{"formula": "Ag4Al3 intermetallic", "sg": "P-1, #2", "xc": "DFT (r2SCAN)", "single-crystal elastic constant C44 [GPa]": 33.6, "single-crystal elastic constant C55 [GPa]": 42.6, "single-crystal elastic constant C66 [GPa]": 34.4, "single-crystal elastic constant C14 [GPa]": 3.2, "single-crystal elastic constant C15 [GPa]": 4.0, "single-crystal elastic constant C16 [GPa]": -12.4}
{"formula": "tin mercury selenide SnHg4Se5", "sg": "I-4, #82", "xc": "DFT-PBEsol", "lowest zone-center optical phonon frequency (negative if imaginary) [cm^-1]": 17.94}
{"formula": "Ba4Sr5Ir intermetallic", "sg": "I4/mmm, #139", "xc": "DFT (r2SCAN)", "avg. Bader vol. (Ba) [Å^3]": 62.1, "avg. Bader vol. (Sr) [Å^3]": 45.8, "avg. Bader vol. (Ir) [Å^3]": 67.0}
{"formula": "La3CuCl3", "sg": "I4132", "xc": "r²SCAN+rVV10", "formation energy per atom [eV per atom]": -1.65}
{"formula": "ZrTaIr2 intermetallic", "sg": "Amm2, #38", "xc": "DFT (r2SCAN)", "shortest Zr–Ir distance [Å]": 2.66, "shortest Ta–Ir distance [Å]": 2.71}
{"formula": "a-Al2O3–Nb2O5–Ta2O5 (52 mol% Al2O3, 25 mol% Nb2O5, 23 mol% Ta2O5)", "xc": "DFT (r2SCAN)", "remark": "a learned potential made the glass", "static dielectric constant": 15.229}
{"formula": "Sn3ZrS7Se", "sg": "P3m1, #156", "case": "+1.12% shear, axes [11-20] and [1-100]", "xc": "r²SCAN+D3(BJ)", "calculated band gap [eV]": 0.94}
{"formula": "strontium lanthanum gold sulfide SrLaAuS3", "sg": "Cmcm, #63", "case": "holes", "xc": "r²SCAN + spin-orbit coupling", "highest power factor normalised by the relaxation time at room temperature with a Seebeck coefficient of magnitude no less than 100 microvolts per K [×10¹⁰ W/(m K² s)]": 6.6}
{"formula": "calcium lanthanum selenide CaLa2Se4", "sg": "I-42d, #122", "case": "I substitutional on Se (I_Se), site fraction 1/16", "xc": "OFR2", "remark": "doubtful: it includes the strain energy of another functional's geometry", "substitution energy E_sub [eV]": 1.70}
{"formula": "Nb6CP2", "sg": "C2/m, #12", "xc": "DFT (r2SCAN)", "Fermi-level DOS projected onto Nb 4d orbitals (per eV per Nb atom)": 0.54, "Fermi-level DOS projected onto C 2p orbitals (per eV per C atom)": 0.075, "Fermi-level DOS projected onto P 3p orbitals (per eV per P atom)": 0.080}
{"formula": "amorphous InGaZnO4", "case": "interstitial Al, mean over sites", "xc": "hybrid DFT (HSE06)", "remark": "this method failed its lab check; a learned potential made the glass; only 2 of 6 sites gave a value", "charge-state transition level (+3/+1) referenced to the VBM [eV]": 2.56, "charge-state transition level (+3/+1) under the CBM [eV]": 0.08}
{"formula": "yttrium scandium germanide Y2ScGe2", "sg": "P4/mbm, #127", "xc": "DFT (r2SCAN)", "optical reflectivity R at 450 nm [%]": 45, "optical reflectivity R at 550 nm [%]": 45, "optical reflectivity R at 633 nm [%]": 45, "optical reflectivity R at 650 nm [%]": 44}
{"formula": "KAgPuBr5", "sg": "C2/c", "xc": "r²SCAN+rVV10", "net magnetic moment μ [Bohr magnetons per atom]": 0.62}
{"formula": "Ba2Ni5Ge4", "sg": "C2/m", "xc": "DFT (r2SCAN)", "formation energy per atom [eV per atom]": -0.47}
{"formula": "HfV2Pd8", "sg": "C2/m", "xc": "DFT (r2SCAN)", "magnitude of ms(V) with SOC [Bohr magnetons]": 1.82}
{"formula": "strontium calcium selenide SrCa3Se4", "sg": "P4/mmm, #123", "case": "evaluated at temperature T = 600 K", "xc": "r²SCAN+rVV10", "frequency at 50% cumulative lattice thermal conductivity [cm^-1]": 67, "frequency at 90% cumulative lattice thermal conductivity [cm^-1]": 123}